Computed values

Formula & Symmetry & Case & Theory & Remark & Result \\
\hline
InNi4SbSn2 & Pmm2, orthorhombic & - & r²SCAN+rVV10 & - & DOS within ~0.2 eV of EF 0.498 states/eV per atom \\
InCrAsO6 & P42nm & - & r²SCAN+U & - & depth of the other spin channel's band edge below the valence band maximum 0.17 eV; spin splitting between the conduction band edges 1.85 eV \\
Au2MnIn & Fm-3m & - & r2SCAN & - & shear modulus G 16.2 GPa; Young's modulus of elasticity 46.5 GPa; lateral contraction ratio ν 0.43; ρ_calc 13 g/cm3; K 113 GPa; universal anisotropy index A^U 28 \\
BaNd2O7Sc2 & P4_2/mnm, tetragonal & - & r2SCAN & - & square root of the c-axis mean-square displacement (MSD) of Ba at 298 K 0.078 Å; u_rms of Ba perpendicular to c at 298 K 0.085 Å; square root of the c-axis mean-square displacement (MSD) of Nd at 298 K 0.060 Å; u_rms of Nd perpendicular to c at 298 K 0.068 Å; square root of the c-axis mean-square displacement (MSD) of Sc at 298 K 0.070 Å; u_rms of Sc perpendicular to c at 298 K 0.058 Å \\
Cu2MnSiTe4 & I-42m & - & r²SCAN + SOC & - & MCA constant 0.20 MJ/m³; E_MAE 0.26 meV per magnetic atom \\
AsK2Na & P6_3/mmc, hexagonal & - & r²SCAN+rVV10 & - & conduction-band density-of-states effective mass 0.15 m₀; effective density of states at the conduction band edge at 300 K 1.5e+18 cm^-3; energy separation between the two lowest conduction bands 2.10 eV; hole effective mass 2.5 m₀; DOS effective mass m*_DOS (holes) 3.9 m₀; NV (300 K) 1.9e+20 cm^-3 \\
AgLa2O6Pt & C2/m, monoclinic & - & r2SCAN & without LO-TO splitting & highest phonon wavenumber at q = 0 (without LO–TO splitting) 598 cm⁻¹ \\
Li3Ba2NbN4 & C2/c & - & HSE06 & - & ion-clamped dielectric constant 5.24; real part of the refractive index 2.29; Δn 0.044; sub-gap reflectivity R 0.154; electronic polarizability 21.5 Å³ per formula unit \\
Ca3SrTe4 & Cmmm, orthorhombic & - & r²SCAN+D3(BJ)-ATM & - & direction-averaged optical dielectric constant 5.795; direction-averaged n(0) 2.407 \\
CuFr2I6Mo & Fm-3m, cubic & 1 GPa & PBEsol+SOC & not the ground state & largest on-site spin moment 2.390 Bohr magnetons; maximum on-site orbital magnetic moment (absolute value) 0.006 Bohr magnetons \\
Ca2Fe7O11 & C2/m & - & HSE06 & - & calculated energy band gap 1.05 eV \\
glassy Sb–Te (29 at.% Sb and 71 at.% Te) & - & - & r²SCAN+rVV10 & a learned potential made the glass & density d 5.87 g/cm3 \\